Calculations on Sr2AlNbO6 (space group Fm-3m) with r²SCAN yield a bulk modulus of 185 GPa.

Calculations on Fe3Ni4 (space group Immm) with r²SCAN yield a bulk modulus of 194 GPa.

Calculations on AgZr₃ (space group P6₃/mmc) with r²SCAN+rVV10 yield a bulk modulus of 101 GPa.

Calculations on LaRhAs (space group P63/mmc) with r²SCAN yield a bulk modulus of 109 GPa.

Calculations on O₂STm₂ (space group P3̄m1) with r²SCAN yield a bulk modulus of 139 GPa.

Calculations on AlCuSSe (space group Cc) with GGA-PBEsol yield a bulk modulus of 82 GPa.

Calculations on Zr3IrRh2Zn3 (space group P-62m) with PET-OMAD-S (machine-learned potential) yield a bulk modulus of 150 GPa.

Calculations on Li₅O₄Ru (space group C2/m) with MACE-MPA-0 (machine-learned potential) yield a bulk modulus of 75 GPa.

Calculations on AlMoV₂ (space group P4₂/mmc) with MACE-MPA-0 (machine-learned potential) yield a bulk modulus of 158 GPa.

With r²SCAN, we obtain for NaCrTe2 (space group P-3m1) a bulk modulus of 39 GPa.

Calculations on GaSe₂Y₃ (space group C2/c) with PET-OMat-S (machine-learned potential) yield a bulk modulus of 62 GPa.

With r²SCAN, we obtain for Al₅Ba₃ (space group P6₃/mmc) a bulk modulus of 36 GPa.

With r²SCAN, we obtain for CaNi5As2 (space group Immm) a bulk modulus of 136 GPa.

Calculations on cubic perovskite SrTaO3 (space group Pm-3m) with r²SCAN+rVV10 yield a bulk modulus of 205 GPa.

With r²SCAN, we obtain for GaNbTi (space group P6₃/mmc) a bulk modulus of 154 GPa.

Calculations on CdHg3S3Se (space group Amm2) with PET-MAD-S 1.6 (machine-learned potential) yield a bulk modulus of 52 GPa.

Calculations on Y6NiGa2 (space group P-62m) with r²SCAN yield a bulk modulus of 58 GPa.

Calculations on HfSc₂Zr₄ (space group R3m) with r²SCAN yield a bulk modulus of 83 GPa.

With PET-OMat, Reuss's bound at 300 K, on a structure that the potential relaxed and DFT didn't, we obtain for spinel Sn3N4 (space group Fd-3m) a bulk modulus of 150 GPa. Measurements on it find a bulk modulus of 149 GPa (γ, spinel, equation of state).

With SevenNet-l3i5 (machine-learned potential), we obtain for HInSnSr (space group P3m1) a bulk modulus of 32 GPa.

With r²SCAN, we obtain for CdCu₂Se₄Si (space group I4̄2m) a bulk modulus of 67 GPa.

With r²SCAN, we obtain for BaInSr₄ (space group P4/mmm) a bulk modulus of 14 GPa.

Calculations on Ga₂InSb₃ (space group Imm2) with GGA-PBEsol yield a bulk modulus of 48 GPa.

With r²SCAN, we obtain for Ag₃CuF₈ (space group R3̄m) a bulk modulus of 99 GPa.